RbLa9Ir4O24 in I4/m | hybrid DFT (HSE06) | theoretical E_gap: 1.3 eV
AgIn5, (010) film, about 13 Å thick, with Pb for the outermost In | WC | theoretical E_gap: 0.0 eV